Calculated properties

We ran PBE+U on Li4CuNiO4 (Aea2) and found that its unit-cell volume (40 atoms) is 398.4 Å³.
We ran DFT-r2SCAN on Ag<sub>2</sub>CuNTe<sub>4</sub> (I-42m, no. 121) and found that its unit-cell volume (Z = 2) is 414.2 Å³.
When V<sub>6</sub>CO<sub>2</sub> (P-31m, no. 162) is calculated with DFT-r2SCAN, the unit-cell volume is 95.45 Å³ and the number of formula units Z is 1.
We ran GFN1-xTB (tight binding) on wurtzite boron phosphide (P6<sub>3</sub>mc, no. 186) and found that its unit-cell volume (4 atoms) is 47.93 Å³.
We ran r2SCAN+U on Ag3NiCl6 (R-3) and found that its unit-cell volume (hexagonal axes) is 1334 Å³ and its number of formula units Z is 6.
We ran DFT-r2SCAN on LuMg2 (Fd-3m) and found that its unit-cell volume (24 atoms) is 593.0 Å³.
When LaGaCO (R-3m, no. 166) is calculated with DFT-PBEsol, the unit-cell volume (hexagonal axes) is 367.8 Å³, the number of atoms in the cell is 24 and the volume per atom is 15.33 Å³.
When HfZrIr6B (F-43m) is calculated with MACE-MPA-0 (machine-learned potential), the unit-cell volume is 531.6 Å³ and the number of atoms in the cell is 36.
We ran r2SCAN+rVV10 on Ca<sub>3</sub>Pr<sub>22</sub>C<sub>8</sub>Br<sub>40</sub> (P-1, no. 2) and found that its unit-cell volume is 2186 Å³, its number of atoms in the cell is 73 and its volume per atom is 29.95 Å³.
When AgAsS (Pca2<sub>1</sub>, no. 29) is calculated with r2SCAN+D4, the unit-cell volume is 242.6 Å³ and the number of atoms in the cell is 12.
We ran PBE+D3(BJ) on zincite (zinc oxide) and found that its unit-cell volume (Z = 2) is 48.79 Å³.
We ran vdW-DF-cx on Mo<sub>2</sub>CCl<sub>2</sub> (P-3m1, no. 164) and found that its unit-cell volume is 81.35 Å³ and its number of formula units Z is 1.
We ran DFT-r2SCAN on In<sub>6</sub>Bi<sub>3</sub>Te<sub>2</sub>Se (C2/m, no. 12) and found that its unit-cell volume (24 atoms) is 710.2 Å³.
We ran SOGGA11 on yttrium monocarbide (YC) (P6<sub>3</sub>/mmc, no. 194) and found that its unit-cell volume is 66.94 Å³ and its number of atoms in the cell is 4.
We ran TM on intermetallic Ni<sub>7</sub>Cd (Fm-3m, no. 225) and found that its unit-cell volume (32 atoms) is 365.6 Å³ and its volume per atom is 11.43 Å³.
When Zr<sub>12</sub>C<sub>6</sub>As<sub>2</sub>PSe<sub>3</sub> (P-62m, no. 189) is calculated with SevenNet-0 (machine-learned potential), the unit-cell volume (24 atoms) is 397.3 Å³.